compound	space group	system	theory	remark	result
tetragonal ordered ZnSe0.2S0.8	I-4m2	hydrogen interstitial	HSE06 hybrid DFT	-	transition level above valence band (+1/-1) 1.97 eV; transition level below conduction band (+1/-1) 1.08 eV
(010)-oriented monoclinic Sr3Pt2O6 surface	C2/c	top layer Sr2O2, then Sr, from the bulk band edges	HSE06 hybrid DFT	-	surface electron affinity 0.46 eV
orthorhombic Pb2TiVO6	Pmm2	-	r²SCAN+U	-	density 7.51 g/cm³; energy above competing phases 8 meV/atom
bilayer PbF4	-	-	r²SCAN+rVV10	this method failed a lab check: normal stiffness	normal stiffness 108 GPa/nm
orthorhombic CrAsS3	Pnma	-	r²SCAN+rVV10	-	bulk modulus 37 GPa
YAl	Pbcm	-	r2SCAN meta-GGA	-	unscreened plasma energy of free electrons 2.13 eV; least unscreened plasma energy over polarisations 1.49 eV; lowest plasmon 13.55 eV; plasmonic quality −ε1/ε2 at 633 nm 0.14; sunlight absorbed by an opaque piece 43 %; daylight through a 10 nm film 27 %
tetragonal ordered Be2PBr0.5Cl0.5	I-42m	-	r²SCAN+rVV10	-	volume 16.6 Å³/atom
Mg8Zn2Al	Immm	-	r2SCAN meta-GGA	-	width of hyperbolic range 0.00 eV; mean interband ε2 from 800 to 2500 nm 61
monoclinic MnNbS5	P2_1/m	-	r²SCAN+rVV10	-	volume 19.2 Å³/atom
orthorhombic Mg8Ag2Al	Imm2	-	r2SCAN meta-GGA	-	field gradient Vzz (Ag) 2.63 ×10²¹ V/m²; field gradient's asymmetry (Ag) 0.44; field gradient Vzz (Al) -0.51 ×10²¹ V/m²; field gradient's asymmetry (Al) 0.29; quadrupole coupling size (Al) 1.81 MHz; highest NQR line (Al) 0.534 MHz
triclinic Ni(UO2)2(AsO4)2·12H2O	P-1	-	r²SCAN+U+rVV10	-	field gradient Vzz (Ni) 1.55 ×10²¹ V/m²; field gradient's asymmetry (Ni) 0.79; quadrupole coupling size (Ni) 6.07 MHz; highest NQR line (Ni) 3.34 MHz; field gradient Vzz (As) 0.80 ×10²¹ V/m²; field gradient's asymmetry (As) 0.41
CaAuSb	P63/mmc	-	r2SCAN meta-GGA	metallic, and in good metals electrons carry most of the heat	bulk over shear modulus 2.13; longitudinal sound speed 3.51 km/s; transverse sound speed 1.89 km/s; mean sound speed 2.11 km/s; Debye temperature 213 K; minimum lattice thermal conductivity 0.47 W/(m K)
tetragonal Th3RuAsO5	P4/nmm	-	r2SCAN meta-GGA	-	theoretical band gap 0.00 eV
monoclinic Ag2CdSiSe2S2	C2	electrons in the conduction band	r²SCAN with spin–orbit coupling	-	Seebeck coefficient at 900 K (doping 1e+18 per cm³) -420 μV/K; Seebeck coefficient at 900 K (doping 1e+19 per cm³) -231 μV/K; Seebeck coefficient at 900 K (doping 1e+20 per cm³) -86 μV/K
rhombohedral CoNiCu3	R3m	-	r2SCAN meta-GGA	-	formation energy 0.04 eV/atom
tetragonal GaCrGeO6	P4_2nm	at 300 K	r²SCAN+U	-	lattice thermal conductivity 11 W/(m K); isotopically pure lattice thermal conductivity 11 W/(m K); lattice thermal conductivity in 100 nm grains 7.6 W/(m K); lattice thermal diffusivity 3.5 mm²/s; isochoric heat capacity 3.14 MJ/(m³ K); heat capacity weighted anharmonic linewidth percent of frequency 2.1
triclinic Nb2S9	P-1	-	r²SCAN+rVV10	-	bulk over shear modulus 1.87; longitudinal sound speed 3.39 km/s; transverse sound speed 1.90 km/s; mean sound speed 2.11 km/s; Debye temperature 223 K; minimum lattice thermal conductivity 0.50 W/(m K)
orthorhombic barium hexafluorozirconate (BaZrF6)	Cmme	-	r2SCAN meta-GGA	-	field gradient Vzz (Ba) 9.39 ×10²¹ V/m²; field gradient's asymmetry (Ba) 0.83; quadrupole coupling size (Ba) 53.6 MHz; highest NQR line (Ba) 29.7 MHz; field gradient Vzz (Zr) 8.29 ×10²¹ V/m²; field gradient's asymmetry (Zr) 0.55
cubic SrCa3Ni	Pm-3m	-	r2SCAN meta-GGA	-	unscreened plasma energy of free electrons 3.18 eV; lowest plasmon 4.93 eV; width of clear window above plasmon 0.00 eV; plasmonic quality −ε1/ε2 at 633 nm 0.75; sunlight absorbed by an opaque piece 39 %; daylight through a 10 nm film 44 %
orthorhombic ordered Hf0.5Ti0.5GeO4	Cmm2	-	DFT-LDA	-	volume 10.2 Å³/atom
monoclinic Cs2Li2PbBr6	C2/m	-	r²SCAN+rVV10	-	energy above hull 65 meV/atom; cohesive energy 3.15 eV/atom; density 4.03 g/cm³; formation energy with spin-orbit coupling -1.591 eV/atom
orthorhombic Y7SiS5	Cmcm	-	r2SCAN meta-GGA	-	plasma frequency 2.40 eV; rms Fermi velocity 3.19 ×10⁵ m/s; resistivity times mean free path 29.4 ×10⁻¹⁶ Ω m²; lowest plasma frequency 2.00 eV; highest plasma frequency 2.64 eV; resistivity times mean free path along best axis 26.3 ×10⁻¹⁶ Ω m²
orthorhombic Ca2Ag5Au4	Fmmm	-	r2SCAN meta-GGA	-	states at the Fermi level per eV per atom of its element (Ca 3d) 0.26; states at the Fermi level per eV per atom of its element (Ag 4d) 0.046; states at the Fermi level per eV per atom of its element (Au 5d) 0.047
monoclinic zirconia	-	substitutional aluminum impurity at the zirconium site next to a substitutional scandium impurity at the zirconium site	HSE06 hybrid DFT	the host may rearrange around Al_Zr–Sc_Zr(0)	binding energy (positive if they attract) (between neutral defects) 1.13 eV